r2SCAN predicts that intermetallic Zr₅Zn₂Bi (space group I4/mcm, no. 140) has a total magnetic moment of 4.42 μB per formula unit. LDA gives TbCo₂Ge₂ (terbium cobalt germanide) (space group I4/mmm, no. 139) (remark: 4f moments left out) a total magnetic moment of 0.00 μB per formula unit. PBEsol gives FeNaO₆Cl (space group P312, no. 149) (remark: another spin order may be lower) a total magnetic moment of 2.00 μB per formula unit. r2SCAN+U gives PbVWO6 (space group C2) a total magnetic moment of 1.00 μB per formula unit. r2SCAN+rVV10 gives Ga₄HgP₄Se (space group R3m, no. 160) a total magnetic moment of 0.00 μB per formula unit. r2SCAN gives ThCN (space group C2/c, no. 15) a total magnetic moment of 0.00 μB per formula unit. HSE06 gives O1-CoO₂ (remark: other calculations of this phase find no net moment) a total magnetic moment of 1.00 μB per formula unit. r2SCAN gives Zr₂BN (space group P4/mmm, no. 123) a total magnetic moment of 0.00 μB per formula unit. r2SCAN predicts that Nb₅V₂N₈ (niobium vanadium nitride) (space group Cmcm, no. 63) (remark: the magnetic order is undecided) has a total magnetic moment of 3.08 μB per formula unit. r2SCAN predicts that Na₂Cu₂USe₄ (sodium copper uranium selenide) (space group C2/m, no. 12) has a total magnetic moment of 0.00 μB per formula unit. r2SCAN gives CaCu5-type Fe₅Y a total magnetic moment of 12.16 μB per formula unit. r2SCAN+rVV10 predicts that NiMnS₂ (nickel manganese sulfide) (space group P6₃mc, no. 186) has a total magnetic moment of 3.0 μB per formula unit. r2SCAN gives Nd₃W₂N₆ (neodymium tungsten nitride) (space group I4/mmm, no. 139) (remark: 4f moments left out) a total magnetic moment of 0.00 μB per formula unit. r2SCAN+U predicts that Ni₇V₂O₁₁ (nickel vanadium oxide) (space group P1̄, no. 2) has a total magnetic moment of 0.00 μB per formula unit. BLYP gives FePd₄Si₂ (iron palladium silicide) (space group R3̄m, no. 166) (remark: another spin order may be lower) a total magnetic moment of 2.73 μB per formula unit. r2SCAN+rVV10 predicts that NbOCl₂F (space group P4̄2₁m, no. 113) has a total magnetic moment of 0.00 μB per formula unit.